formula  space group  method  electronic permittivity by r2SCAN
LiAl$_{3}$GeSb$_{2}$  Imm2  r²SCAN  11.57
K$_{2}$Mo$_{3}$O$_{10}$  C2/c  r²SCAN  3.15
MgCdZn$_{2}$Te$_{4}$  Cm  r²SCAN  6.97
perovskite CaZrS$_{3}$  Pnma  r²SCAN  8.23